ordered Hg₀.₂₅Zn₀.₇₅Se₀.₂₅Te₀.₇₅ [Pmm2, No. 25] by LDA -> polycrystalline shear modulus in the Voigt-Reuss-Hill approximation 23.33 GPa, aggregate Young's modulus Y (VRH) 61.38 GPa, νH 0.315, polycrystalline longitudinal sound velocity 3.640 km/s, transverse elastic wave velocity in the polycrystal 1.891 km/s
silyl rubidium [P2₁/m, No. 11] by PET-OMAD-S (machine-learned potential) -> polycrystalline shear modulus in the Voigt-Reuss-Hill approximation 7.32 GPa, aggregate Young's modulus Y (VRH) 18.07 GPa, νH 0.234, polycrystalline longitudinal sound velocity 3.040 km/s, transverse elastic wave velocity in the polycrystal 1.792 km/s, Debye characteristic temperature from elastic data 230.0 K
zinc-blende magnesium selenide [F-43m, No. 216] by GGA-PBEsol -> polycrystalline shear modulus in the Voigt-Reuss-Hill approximation 15.10 GPa, aggregate Young's modulus Y (VRH) 41.01 GPa, C11 59.21 GPa, C12 42.50 GPa, C44 22.44 GPa, νH 0.358
Pd2NiAu [P4/mmm] by EAM (force field) -> polycrystalline shear modulus in the Voigt-Reuss-Hill approximation 41.00 GPa, aggregate Young's modulus Y (VRH) 113.7 GPa, C11 232.5 GPa, C12 118.7 GPa, C13 154.1 GPa, C33 184.3 GPa
Al₂MgGeN₄ [I-42m, No. 121] by GGA-PBEsol -> polycrystalline shear modulus in the Voigt-Reuss-Hill approximation 97.56 GPa, aggregate Young's modulus Y (VRH) 248.3 GPa, C11 263.4 GPa, C12 132.4 GPa, C13 152.6 GPa
GaAgTi₆ [P-6m2, No. 187] by PET-OMat-S (machine-learned potential) -> polycrystalline shear modulus in the Voigt-Reuss-Hill approximation 50.28 GPa, aggregate Young's modulus Y (VRH) 130.8 GPa, C11 174.6 GPa, C12 78.87 GPa, C13 73.67 GPa, C33 180.3 GPa
Mn₂Mo₃ [P4/mmm, No. 123] by SevenNet-l3i5 (machine-learned potential) -> polycrystalline shear modulus in the Voigt-Reuss-Hill approximation 76.97 GPa, aggregate Young's modulus Y (VRH) 203.9 GPa, C11 272.0 GPa, C12 154.0 GPa, C13 164.9 GPa, C33 236.5 GPa
hexagonal close-packed aluminium by PET-MAD-S 1.6 (machine-learned potential) -> polycrystalline shear modulus in the Voigt-Reuss-Hill approximation 30.12 GPa, aggregate Young's modulus Y (VRH) 80.92 GPa, C11 148.2 GPa, C12 75.10 GPa, C13 43.36 GPa, C33 155.7 GPa [experimental value: Al (fcc, Fm-3m): shear modulus = 25 GPa (298 K), Young's modulus = 68.9 GPa]
Cd₆S₃Se₂Te [C2/m, No. 12] by PET-MAD-S 1.6 (machine-learned potential) -> polycrystalline shear modulus in the Voigt-Reuss-Hill approximation 29.49 GPa, aggregate Young's modulus Y (VRH) 77.21 GPa, νH 0.309, polycrystalline longitudinal sound velocity 4.043 km/s, transverse elastic wave velocity in the polycrystal 2.125 km/s, Debye characteristic temperature from elastic data 251.1 K
Au3Pd7 [C2/m] by PET-OMAD-S (machine-learned potential) -> polycrystalline shear modulus in the Voigt-Reuss-Hill approximation 42.20 GPa, aggregate Young's modulus Y (VRH) 117.3 GPa, νH 0.389, polycrystalline longitudinal sound velocity 4.001 km/s, transverse elastic wave velocity in the polycrystal 1.703 km/s, Debye characteristic temperature from elastic data 231.1 K
CCl2Se4 [Pna21] by PET-OMat-S+D3(BJ) (machine-learned potential) -> polycrystalline shear modulus in the Voigt-Reuss-Hill approximation 3.40 GPa, aggregate Young's modulus Y (VRH) 9.35 GPa, νH 0.374
SnZrSe₂S₂ [P-4, No. 81], (2,2) superlattice by PET-OMat-S (machine-learned potential) -> polycrystalline shear modulus in the Voigt-Reuss-Hill approximation 5.38 GPa, aggregate Young's modulus Y (VRH) 13.44 GPa, νH 0.250, polycrystalline longitudinal sound velocity 2.116 km/s, transverse elastic wave velocity in the polycrystal 1.223 km/s, Debye characteristic temperature from elastic data 125.7 K